Computed values

LiMnRhO$_{4}$ (space group #152) was studied in r2SCAN+U, where its conventional cell volume (42 atoms) equals 431.3 Å³.